## Nb2FePt9 (P4/mmm)
r2SCAN meta-GGA results
net magnetic moment: 0.00 μB/formula unit

## Co₂Al₂Se₂S₃ (No. 5)
r2SCAN meta-GGA results
total magnetic moment: 0.00 μB/formula unit

## CuGaO₂ (No. 156)
DFT-LDA results
net magnetisation per formula unit: 0.02 Bohr magnetons

## LaAgTiO₄ (No. 129)
HSE06 hybrid DFT results
magnetic moment per formula unit: 0.00 μB

## Ag3AsSe4 (Pmn21)
r²SCAN+rVV10 results
net moment: 0.00 μB/formula unit

## Sr₆Rh₅O₁₅ (No. 155)
r2SCAN meta-GGA results
net moment per formula unit: 0.00 μB

## AlTa2N3 (R3m)
r2SCAN meta-GGA results
net moment per formula unit: 0.00 μB

## NiCoSe₄ (No. 10)
r2SCAN meta-GGA results
magnetic moment: 0.00 μB per formula unit

## Li₂MgIn₈ (No. 123)
r2SCAN meta-GGA results
magnetic moment: 0.00 μB/formula unit

## LiAgPbMnCl6 (R3)
PBEsol+U results
remark: another spin order may be lower
total magnetic moment: 5.0 μB/formula unit

## Hf₃ReSi₃ (No. 63)
r2SCAN meta-GGA results
total spin moment per formula unit: 0.00 μB

## Y2PtZn (Fm-3m)
DFT (PBEsol) results
total magnetic moment: 0.00 μB per formula unit

## Ba2UCoO6 (Fm-3m)
PBEsol+SOC results
remark: other calculations of this phase find no net moment
total magnetic moment: 2.98 μB/formula unit

## Li₂YNpF₈ (No. 82)
r2SCAN meta-GGA results
net magnetisation per formula unit: 4.00 Bohr magnetons

## defect chalcopyrite MnGa₂S₄
EV93 results
remark: other calculations of this phase find no net moment
net magnetic moment: 5.00 μB per formula unit

## TiMnAu4Zn2 (P4/mmm)
DFT (PBEsol) results
remark: another spin order may be lower
net magnetisation per formula unit: 3.78 Bohr magnetons